Computed values

compound & space group & system & functional & remark & result \\
\hline
1:1 nickel phyllosilicate & P31m, #157 & - & r²SCAN+U+rVV10 & - & E_exf 38.1 meV/Å²; E_exf (no vdW term) 24.6 meV/Å² \\
pseudowollastonite-type strontium metagermanate & - & p-type carriers & HSE06 with spin–orbit coupling & - & thermoelectric power at 900 K and a carrier density of 1e+18 cm⁻³ 819 uV/K; thermoelectric power at 900 K and a carrier density of 1e+19 cm⁻³ 620 uV/K; thermoelectric power at 900 K and a carrier density of 1e+20 cm⁻³ 422 uV/K; thermoelectric power at 900 K and a carrier density of 1e+21 cm⁻³ 225 uV/K \\
Sr2Ni3CuSi2(10-11) slab & P3m1, #156 & Si-terminated, with Ni beneath and, on the other side, Ni-terminated, with Cu beneath & r2SCAN meta-GGA & - & average surface energy 1.41 J m-2; azimuthally averaged mean surface stress (tensile > 0) 0.8 N/m \\
La2AlGe2 & C2/c, #15 & - & r2SCAN meta-GGA & - & Vzz at the La nucleus 3.76 ×10²¹ V/m²; EFG asymmetry (La) 0.89; absolute value of the nuclear quadrupole coupling constant of lanthanum 18.7 MHz; highest-frequency La NQR line 3.68 MHz; Vzz at the Al nucleus -1.12 ×10²¹ V/m²; EFG asymmetry (Al) 0.97 \\
La4GeBiTe2(10-1) slab & P2/m, #10 & La2GeTe-terminated, with La beneath & r²SCAN+rVV10 & - & work function Φ 3.11 eV \\
SmSnF7 & P2_1/c, #14 & absolute temperature 300 K & r2SCAN meta-GGA & - & frequency ω at which the normalized cumulative κL reaches 50% 38 1/cm; frequency ω at which the normalized cumulative κL reaches 90% 117 1/cm \\
Pd5Pt4 & I4/mmm, #139 & - & r2SCAN meta-GGA & - & Im ε_inter at ħω = 0.5 eV 85; Im ε_inter at ħω = 0.75 eV 46; Im ε_inter at ħω = 1 eV 34; Im ε_inter at ħω = 1.25 eV 27; Im ε_inter at ħω = 1.5 eV 22; Im ε_inter at ħω = 2 eV 16 \\
CaZn2P2 & P-3m1, #164 & - & r²SCAN+rVV10 & - & elastic shear modulus 51 GPa; Young's modulus 126 GPa \\
RhIrPt & P4/nmm, #129 & - & r2SCAN meta-GGA & - & intraband plasma frequency 7.87 eV; √⟨v_F²⟩ 5.42 ×10⁵ m/s; bulk resistivity × electron mean free path 4.64 ×10⁻¹⁶ Ω m²; ωp,min 6.95 eV; maximum plasma energy ħω_p 8.29 eV; ρλ along the most favorable axis 4.16 ×10⁻¹⁶ Ω m² \\
Si0.8Ta0.2O1.8N0.2/GaN & - & - & r²SCAN with hybrid band edges & a learned potential made the glass; this method failed a lab check: barrier for electrons & conduction-band offset ΔEc (barrier for electrons) 2.796 eV \\
MgxCu1−xWO4 (x = 0.875) & P2/c, #13 & configurationally random alloy & r2SCAN meta-GGA & - & mean absolute spin magnetic moment within Cu atomic spheres 0.70 μB \\
HoNi2Ge2(103) slab & I4/mmm, #139 & Ni-terminated, with Ge beneath & r2SCAN meta-GGA & - & γ_surf 1.22 J m-2 \\